Simulation summary

| compound | space group | theory | remark | result |
|---|---|---|---|---|
| orthorhombic Ni-Pt-Ga compound Ni₂PtGa₃ | No. 65 | r²SCAN | - | magnetic moment 0.00 μB/formula unit |
| hexagonal barium calcium arsenide Ba₃Ca₂As₃ | No. 193 | r2SCAN+rVV10 | the magnetic order is undecided | magnetic moment 1.00 μB/formula unit |
| tetragonal scandium zirconium antimonide ScZr₂Sb | No. 82 | r²SCAN | the magnetic order is undecided | magnetic moment 0.57 μB per formula unit |
| tetragonal Cr-Rh-Ni compound CrRh₂Ni₉ | No. 123 | DFT-LDA | another spin order may be lower | total spin moment 1.95 μB/formula unit |
| monoclinic scandium zirconium nitride Sc₂Zr₂N₃ | No. 12 | r²SCAN | - | net moment per formula unit 0.00 μB |
| tetragonal iron cobalt aluminum carbide Fe₂CoAlC | No. 123 | HSE | other calculations of this phase find no net moment | magnetic moment 5.95 μB per formula unit |
| Cs2NiF5 | P4/mmm | GGA-PBEsol | - | net magnetic moment per f.u. 0.00 Bohr magnetons |
| tetragonal potassium manganese oxide K₃MnO₄ | No. 121 | PBEsol+U | other calculations of this phase find no net moment | magnetic moment 2.0 μB per formula unit |
| cubic Nd-Mn-Ga compound Nd₂MnGa₆ | No. 225 | r²SCAN | 4f moments left out | magnetic moment 2.74 μB per formula unit |
| trigonal Fe-Co-Ni compound Fe₃Co₂Ni | No. 164 | revTPSS | - | net moment per formula unit 12.79 μB |
| Ba2CoOsO6 | Fm-3m | HSE | another spin order may be lower | magnetic moment per formula unit 5.0 μB |
| trigonal Eu₂H₃Cl | No. 164 | r²SCAN | - | total spin moment per formula unit 14.00 μB |
| hexagonal La-Fe-Ga compound LaFe₂Ga | No. 194 | DFT-LDA | another spin order may be lower | net magnetic moment per f.u. 2.97 Bohr magnetons |
| orthorhombic Ni-Pd compound Ni₃Pd | No. 44 | DFT-LDA | another spin order may be lower | magnetic moment per formula unit 2.21 μB |
| UHICl | R3m | r2SCAN+rVV10 | - | magnetic moment 0.00 μB per formula unit |
| tetragonal yttrium chromium silicide YCr₂Si₂ | No. 139 | GGA-PBEsol | - | total magnetic moment 0.00 μB per formula unit |
| cubic Mn-Sn compound Mn₃Sn | No. 223 | HSE | not the ground state | magnetic moment 12.59 μB per formula unit |
| MgAgAs-type SnNiHf | - | r2SCANh | - | total magnetic moment 0.00 μB/formula unit |
| tetragonal sodium manganese oxide NaMn₄O₈ | No. 84 | HSE | - | net moment 0.00 μB/formula unit |
| tetragonal Fe-Co-Al-Sn compound Fe₈Co₂AlSn | No. 139 | HSEsol | another spin order may be lower | magnetic moment 26.31 μB per formula unit |
| cubic Sc-Mg compound ScMg₃ | No. 225 | r²SCAN | - | total magnetic moment 0.00 μB/formula unit |
| rhombohedral manganese mercury telluride MnHgTe₂ | No. 160 | GGA-PBEsol | not the ground state | total spin moment per formula unit 4.94 μB |
| delafossite AgCoO2 | R-3m | r²SCAN | - | total magnetic moment 0.00 μB per formula unit |
| monoclinic Ta₂NiSe₅ | - | r2SCAN+rVV10 | - | magnetic moment 0.00 μB per formula unit |